* Lu2Co7 in R-3m: r2SCAN magnetic moment 10.52 μB/formula unit
* Cs2HfI4Br2 in C2/m: r2SCAN+rVV10 net moment m per formula unit 0.00 μB
* NaReO3 in Pm-3m: PBEsol magnetic moment per formula unit 0.00 μB
* Sr3Cu2Fe2O5Se2 in I4/mmm: r2SCAN total magnetic moment per formula unit 0.00 μB
* BaLaSbO5 in Pna21: r2SCAN net moment per formula unit 0.00 μB
* CrVMoO6 in C2/m: r2SCAN (remark: the magnetic order is undecided) magnetic moment 1.00 μB per formula unit
* ArTl2BaO2 in R-3m: rev-vdW-DF2 magnetic moment per formula unit 0.00 μB
* In12V3TcO28 in Imm2: r2SCAN total spin moment 0.00 μB per formula unit
* RbSeO2F in P212121: r2SCAN magnetic moment 0.00 μB/formula unit
* DyAuGe in P63mc: PBE (remark: other calculations of this phase find no net moment) magnetic moment 4.92 μB per formula unit
* Co7Ge2Si2 in P3m1: LDA (remark: another spin order may be lower) net moment per formula unit 1.06 μB
* half-Heusler LiCaAs: r2SCAN net moment per formula unit 0.00 μB